First-principles data

Crystal; Functional; Remark; n(1550 nm)
amorphous Ge39Se50S11; r2SCAN with HSE06's shift; a learned potential made the glass; 2.654